First-principles data

With r2SCAN meta-GGA, we obtain for CuAuBi₂Te₆ (space group Cm) a volume of the unit cell of 670.2 Å³ and a number of formula units Z of 2.
With r2SCANh, we obtain for CaMg₁₅C₈ (space group F4̄3m) a unit cell volume of 1312 Å³ and a number of formula units Z of 4.
With HSE06 hybrid DFT, we obtain for GaAlN₂ (space group Pmn2₁) a conventional cell volume of 86.96 Å³ and a number of formula units Z of 2.
With r2SCAN meta-GGA, we obtain for Ba3FeTiN4 (space group C2/m) a cell volume V of 732.6 Å³, a number of formula units Z of 4 and a volume per atom of 20.35 Å³.
Calculations on Ac2AsTe (space group R-3m) with r2SCAN meta-GGA yield a conventional cell volume (hexagonal axes, Z = 3) of 426.0 Å³ and a volume per atom of 35.50 Å³.
Calculations on Mg₆CdO₇ (space group Immm) with DFT (PBEsol) yield a volume of the conventional unit cell of 278.8 Å³ and a number of formula units Z of 2.
Calculations on CdI2-type HfSe₂ with rev-vdW-DF2 yield a volume of the conventional unit cell (3 atoms) of 74.48 Å³.
Calculations on WPt₃ (space group Cm) with r2SCAN meta-GGA yield a unit cell volume of 731.0 Å³, a number of atoms in the cell of 48 and a volume per atom of 15.23 Å³.
Calculations on rock-salt PbPo with r2SCAN meta-GGA yield a cell volume V of 296.4 Å³ and a number of formula units Z of 4.
With SevenNet-l3i5 (machine-learned potential), we obtain for Ru3Ni3Ge2Si2 (space group Cm) a cell volume of 286.6 Å³ and a number of formula units Z of 2.
With r2SCAN+rVV10, we obtain for MoSb7As24Te48 (space group Cm) a unit cell volume of 4976 Å³, a number of atoms in the cell of 160 and a volume per atom of 31.10 Å³.
With CHGNet 0.3.0 (machine-learned potential), we obtain for MgZn₃O₄ (space group Amm2) a volume of the unit cell of 206.5 Å³ and a number of formula units Z of 2.
Calculations on NaSr₃TaO₆ (space group R3̄c) with r2SCAN meta-GGA yield a volume of the conventional unit cell (hexagonal axes) of 961.0 Å³ and a number of formula units Z of 6.
With r2SCAN meta-GGA, we obtain for NiAuSn₈ (space group C222) a conventional cell volume of 482.0 Å³, a number of formula units Z of 2 and a volume per atom of 24.10 Å³.
Calculations on Ti₃PtN (space group Pm3̄m) with r2SCAN meta-GGA yield a unit cell volume of 67.90 Å³ and a number of formula units Z of 1.
Calculations on Na₄Pt₃TiO₈ (space group C2/m) with r2SCAN meta-GGA yield a volume of the unit cell of 388.2 Å³ and a number of atoms in the cell of 32.
With rev-vdW-DF2, we obtain for La₂Te₂S (space group R3̄m) a unit-cell volume (hexagonal axes, Z = 3) of 521.2 Å³.
With PBEsol+D3(BJ), we obtain for Na (space group Im3̄m) a volume of the conventional unit cell of 65.17 Å³ and a number of atoms in the cell of 2.
With DFT-LDA, we obtain for B27 TiSi a volume of the unit cell (8 atoms) of 113.2 Å³ and a volume per atom of 14.15 Å³.
With PET-OMat-S+D3(BJ) (machine-learned potential), we obtain for Ba₂SrTi₃O₉ (space group P4mm) a unit-cell volume (Z = 1) of 190.9 Å³.
With r2SCAN meta-GGA, we obtain for Pb₂GeSn (space group P4̄m2) a cell volume (4 atoms) of 141.0 Å³ and a volume per atom of 35.25 Å³.
With DFT-LDA, we obtain for RuIr2 (space group Amm2) a conventional cell volume (Z = 4) of 164.6 Å³ and a volume per atom of 13.72 Å³.
With DFT (PBE), we obtain for orthorhombic tridymite (SiO2) (space group C2221) a unit cell volume (Z = 8) of 375.7 Å³.
Calculations on Zr2FePd9 (space group P4/mmm) with r2SCAN meta-GGA yield a conventional cell volume (Z = 1) of 185.8 Å³.